DFT results

Fe5Al6 intermetallic (Immm, orthorhombic) was studied in r2SCAN, where its total magnetic moment per atom equals 0.0 μB/atom.
Within HSE06, Ca2ZrMoO6 (P-1) is found to have a calculated energy gap of 1.3 eV.
TaFeAl2 (P3m1) was studied in r2SCAN, where its E_f equals -0.2 eV/atom.
Within r²SCAN+rVV10, Ba4GeP4 (P-43n) (at 600 K) is found to have a phonon frequency below which 50% of the heat is carried of 28 1/cm and a phonon frequency below which 90% of the heat is carried of 46 1/cm.
Within r2SCAN, the (21-30) surface of D019 Fe3Ga (P63/mmc) is found to have a work function of 4.3 eV.
Within r2SCAN, Heusler GaHfCo2 is found to have a 4p orbital population per Ga atom (occupied states) of 2.6 and a centre of gravity of the occupied Ga 4p states with respect to the Fermi energy of -3.61 eV.
Sr2AsN2 (C2/m, monoclinic) was studied in r2SCAN, where its mean Bader charge on strontium atoms equals 1.46 e, its mean Bader charge on arsenic atoms equals -1.90 e and its mean Bader charge on nitrogen atoms equals -0.52 e.
In the lab, DyLiP4O12 (C2/c) shows a density of 3.642 g/cm³ (single crystal, 298 K, single-crystal X-ray diffraction). DyLiP4O12 (C2/c, monoclinic) was studied in r2SCAN (remark: 4f levels left out), where its ΔE_hull equals 0.0 meV per atom and its density equals 3.66 g cm⁻³.
Within r²SCAN+rVV10, monolayer WS2 on AuAl2(111) is found to have a work of separation without relaxation of 0.554 J/m², a sheet-to-surface distance of 2.51 Å and a work function Φ of the contact of 4.41 eV.
The (110) surface of Au4Ag3Sn2 (C2/m) (7.7 Å film) was studied in PBEsol, where its calculated energy gap equals 0.0 eV.
Ti2Ge5C7 (R3m) (-2.4% biaxial strain in the (0001) plane) was studied in r2SCAN, where its E(ε) − E(0) equals 19.99 meV per atom and its direction-averaged in-plane stress σip (positive for tension) equals -11.33 GPa.
Within HSE06+D3, HRhS2 (Pmn21) (+1.6% biaxial strain in the (010) plane) is found to have a cell parameter a of 3.580 Å, a cell parameter along the b axis of 7.660 Å, a c of 4.665 Å, a density of 4.363 g cm⁻³, a mean nearest-neighbour distance of 1.852 Å and a shortest center-to-vertex distance in the Rh coordination polyhedron of 2.363 Å.
tantalum molybdenum nitride (TaMoN) (P4/nmm, tetragonal) was studied in PBEsol, where its K0 equals 329 GPa.
Within r2SCAN, magnesium aluminum oxide (MgAl2O4) (P3m1, trigonal) (calculated at 600 K) is found to have a third- to second-order force ratio F3/F2 in percent at classical thermal displacements of 17 and a four-phonon share of heat-carrying phonon scattering in per cent of 4.
Within r2SCAN, a (100) thin film of sodium indium bromide (Na4InBr5) (roughly 14 Å in thickness, a {310} face of the cubic parent, outermost sodium substituted with silver) is found to have a CBM depth below vacuum of 3.2 eV.
Measurements on Na5P3O10 (C2/c) find a formation enthalpy of -1054 kcal/mol, or -2.5392 eV/atom (form II, 298 K). Within r2SCAN, Na5P3O10 (C2/c, monoclinic) is found to have an E_f of -2.4 eV/atom.